Formula  Space group  Case  Theory  Result
Cu₀.₆₂₅Ag₀.₃₇₅GaSe₂  I4̄2d  random-alloy phase  r²SCAN  average Cu–Se nearest-neighbor distance 2.43 Å; average Ag–Se nearest-neighbor distance 2.61 Å
Ti0.25Sc0.75B2  P6/mmm  random alloy  r²SCAN  average Ti–B nearest-neighbor distance 2.47 Å; average Sc–B nearest-neighbor distance 2.50 Å
Bi₀.₂₀₈Sb₁.₇₉₂S₃  Pnma  random-alloy phase  r²SCAN+rVV10  average Bi–S nearest-neighbor distance 2.73 Å; average Sb–S nearest-neighbor distance 2.64 Å
BiFe₀.₃₇₅Al₀.₆₂₅O₃  R3c  random-alloy phase  r²SCAN+U  average Fe–O nearest-neighbor distance 2.02 Å; average Al–O nearest-neighbor distance 1.94 Å
Ag₀.₅Cu₀.₅AlO₂  R3̄m  random-alloy phase  r²SCAN  average Ag–O nearest-neighbor distance 2.06 Å; average Cu–O nearest-neighbor distance 1.91 Å
Co₀.₅Rh₁.₅MnSn  Fm3̄m  random-alloy phase  r²SCAN  average Co–Mn nearest-neighbor distance 2.64 Å; average Co–Sn nearest-neighbor distance 2.65 Å; average Rh–Mn nearest-neighbor distance 2.70 Å; average Rh–Sn nearest-neighbor distance 2.69 Å
Zn0.25Mg0.75GeP2  I-42d  random alloy  r²SCAN  average Zn–P nearest-neighbor distance 2.41 Å; average Mg–P nearest-neighbor distance 2.52 Å
SrW₀.₅Cr₀.₅O₄  I4₁/a  random-alloy phase  r²SCAN  average W–O nearest-neighbor distance 1.78 Å; average Cr–O nearest-neighbor distance 1.65 Å
W0.65V0.35S2  R3m  random alloy  r²SCAN+rVV10  average W–S nearest-neighbor distance 2.40 Å; average V–S nearest-neighbor distance 2.36 Å